{"formula": "NiZnZrO4", "sg": "C2", "xc": "PBE+U", "cell volume V (Z = 8) [Å³]": 682.1, "volume per atom [Å³]": 12.18}
{"formula": "C6H18Cl4P2Si", "sg": "P21/c", "xc": "PET-OMAD-S+D3(BJ) (machine-learned potential)", "unit cell volume [Å³]": 636.7, "number of atoms in the cell": 62, "volume per atom [Å³]": 10.27}
{"formula": "β-ZrSi", "sg": "Cmcm, #63", "xc": "GGA-PBEsol", "cell volume V [Å³]": 137.9, "number of formula units Z": 4, "volume per atom [Å³]": 17.24}
{"formula": "L12 YPt3", "sg": "Pm-3m", "xc": "r²SCAN", "conventional cell volume (Z = 1) [Å³]": 68.79}
{"formula": "LiPdPt2B", "sg": "P-62m, #189", "xc": "r2SCAN+rVV10", "unit cell volume (Z = 3) [Å³]": 203.6}
{"formula": "V4ZnGa3", "sg": "P-4m2", "xc": "GGA-PBEsol", "unit-cell volume [Å³]": 108.5, "number of formula units Z": 1}
{"formula": "Mg4VO5", "sg": "I4/m", "xc": "r2SCAN+U+rVV10", "unit cell volume [Å³]": 188.4, "number of formula units Z": 2, "volume per atom [Å³]": 9.420}
{"formula": "Cs2AgInI6", "sg": "P4/mmm, #123", "xc": "GGA-PBEsol", "unit cell volume (10 atoms) [Å³]": 403.3}